Simulation summary

Ca<sub>2</sub>Cu<sub>4</sub>Ga<sub>3</sub>Sn in #115
functional: r²SCAN
absorption of a small sphere in water (400 to 700 nm): 26 μm²/μm³
absorption of a small sphere in water (700 to 1350 nm): 4.1 μm²/μm³